A Sr$_\text{In}$ center in wurtzite InSb was studied in the study of a defect (r2SCAN+rVV10, against HSE06's band edges), where its defect's formation energy in mid-gap, under the growth that favours it equals 1.85 eV.
Within the study of a defect (r2SCAN+rVV10, against HSE06's band edges), a H$_\text{i}$ center in MgCd$_3$Te$_4$ in #121 is found to have a defect's formation energy in mid-gap, under the growth that favours it of 2.11 eV.
An Au$_\text{i}$ center in MgZnO$_2$ in #141 was studied in the study of a defect (r2SCAN, against HSE06's band edges), where its defect's formation energy in mid-gap, under the growth that favours it equals 7.42 eV and its mid-gap cost of interstitial Au from its element equals 7.42 eV.
An In$_\text{Al}$ center in Al$_2$SbAs in #122 was studied in the study of a defect (r2SCAN+rVV10, against HSE06's band edges), where its defect's formation energy in mid-gap, under the growth that favours it equals 0.26 eV.